First-principles data

Zr2TiPt3GeSi2 [Imm2, #44]; HSE06; unit-cell volume 329.3 Å³; number of atoms in the cell 18
SrSbNO2 [I4/mcm, #140]; LDA; cell volume V (Z = 4) 260.6 Å³
Mg2TiO4 [Pnma, #62]; r²SCAN; unit cell volume 312.2 Å³; number of formula units Z 4; volume per atom 11.15 Å³
NbMnGe [P-62m]; r²SCAN; conventional cell volume (9 atoms) 138.8 Å³